Formula & Space group & Method & Result \\
\hline
LiLa2CuO2S2 & P-4m2 & MACE-MPA-0 (machine-learned potential) & unit cell volume (8 atoms) 137.9 Å³ \\
Sr$_4$NiAu & P4/mmm & GGA-PBEsol & cell volume V (6 atoms) 201.8 Å³ \\
ZrTi$_3$N$_4$ & Cmmm & LDA & unit cell volume (16 atoms) 155.9 Å³ \\
Rb2NiTe2 & Immm & GGA-PBE & unit-cell volume 349.0 Å³; number of formula units Z 2 \\
MgPt$_2$Ga & Fmmm & r²SCAN & volume of the conventional unit cell 238.9 Å³; number of formula units Z 4 \\
luzonite-type Ga$_3$InP$_4$ & - & GGA-PBEsol & conventional cell volume 170.8 Å³; number of atoms in the cell 8; volume per atom 21.35 Å³ \\
C4H6Mn2O6 & P21/c & r2SCAN+U+rVV10 & cell volume (Z = 2) 341.6 Å³; volume per atom 9.490 Å³ \\
CsTl$_2$Bi & Fm$\bar{3}$m & GGA-PBE & unit-cell volume 606.7 Å³; number of atoms in the cell 16; volume per atom 37.92 Å³ \\
W$_3$SeS$_5$ & Cm & r2SCAN+D3(BJ) & volume of the conventional unit cell (18 atoms) 331.7 Å³ \\
YLu3Ni4Sb4 & P-43m & PET-OMAD-S (machine-learned potential) & conventional cell volume (Z = 1) 240.6 Å³; volume per atom 20.05 Å³ \\
Hf2TiSnS6Se2 & Cm & rev-vdW-DF2 & volume of the conventional unit cell (24 atoms) 537.7 Å³ \\
Cu$_2$Pt$_3$ & P$\bar{3}$m1 & SevenNet-0 (machine-learned potential) & cell volume V 77.49 Å³; number of atoms in the cell 5; volume per atom 15.50 Å³ \\
Hg$_2$Zn$_2$STe$_3$ & R3m & PET-OMAD-S (machine-learned potential) & volume of the unit cell (hexagonal axes, 24 atoms) 694.6 Å³ \\
Ba2CoSbO6 & I4/mmm & r2SCAN+U & unit cell volume 267.2 Å³; number of atoms in the cell 20; volume per atom 13.36 Å³ \\
RbAgC2 & P42/mmc & GGA-PBEsol & unit cell volume 212.5 Å³; number of atoms in the cell 8 \\
C$_2$H$_4$N$_2$S$_2$ & P2$_1$/c & rVV10 & volume of the conventional unit cell (Z = 2) 242.0 Å³ \\
Sc$_2$AlGaO$_6$ & R3 & GGA-PBE & unit cell volume (hexagonal axes) 319.6 Å³; number of formula units Z 3; volume per atom 10.65 Å³ \\
Ba2LaNbO6 & C2/m & HSE06 & volume of the conventional unit cell 321.0 Å³; number of atoms in the cell 20; volume per atom 16.05 Å³ \\
WSe$_3$ & Cmcm & GGA-PBEsol & volume of the unit cell (16 atoms) 478.5 Å³ \\
Hf3IrN & Cmcm & r²SCAN & unit-cell volume 325.0 Å³; number of formula units Z 4 \\
Hg$_2$SnSiP$_4$ & I$\bar{4}$ & r2SCANh & conventional cell volume 368.8 Å³; number of atoms in the cell 16 \\
InGaPSb & Pmm2 & GGA-PBEsol & unit cell volume 214.2 Å³; number of formula units Z 2 \\
RbNaZrTe$_3$ & C2/c & r2SCAN+rVV10 & unit-cell volume 886.6 Å³; number of formula units Z 4; volume per atom 36.94 Å³ \\
Ba2Zr2O5 & P4/mmm & r²SCAN & cell volume V (9 atoms) 146.9 Å³ \\
Cu$_3$AgHg$_2$Sn$_2$S$_4$Se$_4$ & P1 & GAM & volume of the unit cell 417.6 Å³; number of formula units Z 1; volume per atom 26.10 Å³ \\
MnIrPt6 & C2/m & r²SCAN & unit-cell volume (16 atoms) 240.0 Å³ \\
ZrTi2Zn2Sn2 & Fmmm & PET-OMAD-S (machine-learned potential) & unit cell volume (Z = 4) 501.9 Å³ \\
Hg$_2$Sn$_2$AsSb$_3$ & Cm & GGA-PBEsol & cell volume (32 atoms) 1054 Å³ \\
C54 TiSi$_2$ & - & SevenNet-l3i5 (machine-learned potential) & cell volume (Z = 8) 340.2 Å³; volume per atom 14.17 Å³ \\
Cu$_2$Ni & P$\bar{3}$m1 & r2SCAN+rVV10 & conventional cell volume 32.67 Å³; number of formula units Z 1 \\
Ta2MoC2 & P4/nmm & r²SCAN & volume of the unit cell 962.4 Å³; number of atoms in the cell 80 \\
SmPS$_4$ & I4$_1$/acd & r²SCAN & unit cell volume 2275 Å³; number of formula units Z 16 \\